Calculations on Ba$_{2}$MnSbSe$_{5}$ (Cmc2$_{1}$) with r2SCAN+rVV10 yield a ⟨V$_{Bader}$⟩(Ba) of 26.6 Å3, a ⟨V$_{Bader}$⟩(Mn) of 14.0 Å3, a ⟨V$_{Bader}$⟩(Sb) of 23.1 Å3 and a ⟨V$_{Bader}$⟩(Se) of 34.2 Å3.